GdCuO3 (R-3c)
functional: HSE
electronic permittivity: 9.44
refractive index: 3.07
birefringence: 0.186
reflectance below the gap: 0.259
electronic polarisability: 9.54 Å³ per formula unit

monoclinic Sb4O5Br2 (P2_1/c, No. 14)
functional: HSE
electronic permittivity: 4.74
refractive index: 2.18
birefringence: 0.110
reflectance below the gap: 0.137
electronic polarisability: 30.9 Å³ per formula unit

orthorhombic Ba2ZnSe3 (Pnma, No. 62)
functional: r²SCAN and r²SCAN+rVV10
electronic permittivity: 5.62
ionic permittivity: 6.71
refractive index: 2.37
birefringence: 0.069
reflectance below the gap: 0.165
electronic polarisability: 25.6 Å³ per formula unit

monoclinic BaRuO4 (P2_1/c, No. 14)
functional: HSE
electronic permittivity: 3.49
refractive index: 1.87
birefringence: 0.103
reflectance below the gap: 0.092
electronic polarisability: 11.2 Å³ per formula unit

tetragonal Sr2Cu2SeSF2 (P4mm, No. 99)
functional: HSE
electronic permittivity: 4.75
refractive index: 2.18
birefringence: 0.309
reflectance below the gap: 0.138
electronic polarisability: 18.5 Å³ per formula unit

tetragonal Li2SnF6 (P4_2/mnm, No. 136)
functional: HSE
electronic permittivity: 2.07
refractive index: 1.44
birefringence: 0.019
reflectance below the gap: 0.032
electronic polarisability: 6.30 Å³ per formula unit

TiSnF6 (P1)
functional: r²SCAN
electronic permittivity: 2.92
lowest optical vibration at Γ: 36 cm⁻¹
highest vibration at Γ, with the longitudinal shift: 721 cm⁻¹
mean frequency of the polar vibrations: 67 cm⁻¹

rhombohedral Zn2AlCr3Se8 (R-3m, No. 166)
functional: HSE
electronic permittivity: 8.34
refractive index: 2.89
birefringence: 0.078
reflectance below the gap: 0.236
electronic polarisability: 49.7 Å³ per formula unit

monoclinic Bi2MnS4 (C2/m, No. 12)
functional: r²SCAN and PBEsol+U
electronic permittivity: 11.1
refractive index: 3.34
birefringence: 0.382
reflectance below the gap: 0.290
electronic polarisability: 30.9 Å³ per formula unit
highest polar longitudinal frequency: 303 cm-1

La2ScInO6 (P21/c)
functional: HSE
electronic permittivity: 4.23
refractive index: 2.06
birefringence: 0.037
reflectance below the gap: 0.120
electronic polarisability: 17.0 Å³ per formula unit

orthorhombic CdZnSe2 (Pnma, No. 62)
functional: HSE
electronic permittivity: 6.69
refractive index: 2.59
birefringence: 0.111
reflectance below the gap: 0.196
electronic polarisability: 15.2 Å³ per formula unit

monoclinic Na3FeF6 (P2_1/c, No. 14)
functional: r²SCAN+U and HSE06
electronic permittivity: 2.01
ionic permittivity: 6.80
refractive index: 1.42
birefringence: 0.006
reflectance below the gap: 0.030
electronic polarisability: 7.41 Å³ per formula unit

cubic Ba2AuP (Fm-3m, No. 225)
functional: r²SCAN and r²SCAN+rVV10
electronic permittivity: 14.9
ionic permittivity: 16.6
refractive index: 3.86
birefringence: 0.000
reflectance below the gap: 0.347
electronic polarisability: 23.5 Å³ per formula unit

triclinic BaCrP2O7 (P-1, No. 2)
functional: HSE
electronic permittivity: 2.83
refractive index: 1.68
birefringence: 0.045
reflectance below the gap: 0.065
electronic polarisability: 13.1 Å³ per formula unit

tetragonal BaPr2FeS5 (I4/mcm, No. 140)
functional: r²SCAN+U and HSE06
remark: has imaginary modes
electronic permittivity: 7.89
refractive index: 2.81
birefringence: 0.760
reflectance below the gap: 0.226
electronic polarisability: 36.2 Å³ per formula unit
highest polar longitudinal frequency: 402 cm-1

rhombohedral BaMg2(AsO4)2 (R-3, No. 148)
functional: HSE
electronic permittivity: 2.90
refractive index: 1.70
birefringence: 0.015
reflectance below the gap: 0.068
electronic polarisability: 15.7 Å³ per formula unit

tetragonal SrZnPF (P4/nmm, No. 129)
functional: r²SCAN
electronic permittivity: 6.24
ionic permittivity: 8.83
refractive index: 2.50
birefringence: 0.596
reflectance below the gap: 0.183
electronic polarisability: 11.0 Å³ per formula unit

KAg3S2 (Fd-3m)
functional: r²SCAN
remark: has imaginary modes
electronic permittivity: 5.39
ionic permittivity: 3.67
refractive index: 2.32
birefringence: 0.000
reflectance below the gap: 0.158
electronic polarisability: 20.0 Å³ per formula unit

tetragonal BaCdAsF (P4/nmm, No. 129)
functional: r²SCAN
electronic permittivity: 7.06
ionic permittivity: 10.3
refractive index: 2.66
birefringence: 0.640
reflectance below the gap: 0.205
electronic polarisability: 15.0 Å³ per formula unit

rhombohedral In6ReO12 (R-3, No. 148)
functional: HSE
electronic permittivity: 4.77
refractive index: 2.18
birefringence: 0.065
reflectance below the gap: 0.138
electronic polarisability: 31.1 Å³ per formula unit

monoclinic LuTa3O9 (P2_1/m, No. 11)
functional: HSE
electronic permittivity: 4.56
refractive index: 2.14
birefringence: 0.086
reflectance below the gap: 0.131
electronic polarisability: 20.5 Å³ per formula unit

rhombohedral Ca4MnF10 (R-3m, No. 166)
functional: HSE
electronic permittivity: 2.18
refractive index: 1.47
birefringence: 0.002
reflectance below the gap: 0.037
electronic polarisability: 13.1 Å³ per formula unit

ZnAuF5 (P-1)
functional: HSE
electronic permittivity: 2.59
refractive index: 1.61
birefringence: 0.226
reflectance below the gap: 0.054
electronic polarisability: 8.04 Å³ per formula unit

orthorhombic Ca2SnSe3 (Immm, No. 71)
functional: r²SCAN and r²SCAN+rVV10
remark: has imaginary modes
electronic permittivity: 9.13
refractive index: 3.02
birefringence: 0.887
reflectance below the gap: 0.253
electronic polarisability: 27.6 Å³ per formula unit
highest polar longitudinal frequency: 246 cm-1